First-principles data

AlNiPt2Co2 (space group P4mm), (110) face, 7.6 Å film by DFT (LDA) → WF 5.05 eV
Ga2Au2MgSr (space group P-3m1), (10-10) face, 7.7 Å film by DFT (r2SCAN) → WF 3.41 eV
BiPd4 (space group R-3m), (20-25) face by DFT (r2SCAN) → WF 4.62 eV
ScIrIn5 (space group P4/mmm), (112) surface by DFT (r2SCAN) → WF 4.19 eV
Ga2Fe6B (space group P-62m), (10-10) face, outermost layer Fe, subsurface Ga by DFT (r2SCAN) → WF 4.58 eV
C15b Laves phase Ni4MgCa, (110) face, outermost layer a half-occupied layer of Ni, subsurface CaMgNi2 by DFT (r2SCAN) → WF 3.55 eV
ordered Zr0.25Ti0.75Sb (space group R3), (11-20) face, outermost layer a half-occupied layer of Sb, subsurface Sb and ZrSb by DFT (r2SCAN) → WF 4.50 eV
ZnPtRhSc (space group F-43m), (110) face, 8.8 Å film by DFT (r2SCAN) → WF 4.25 eV
In3Zr (space group I4/mmm), (100) face, 8.4 Å film by DFT (LDA) → WF 4.38 eV
YZr4N4 (space group I4/m), (001) surface, 6.8 Å film by DFT-PBEsol → WF 2.38 eV
InSr5Ge2 (space group I4/mcm), (101) face, outermost layer a half-occupied layer of In, subsurface Sr by DFT (r2SCAN) → WF 2.89 eV
rock-salt LuSe (space group Fm-3m), (110) surface, ending in LuSe over LuSe by DFT (r2SCAN) → WF 3.36 eV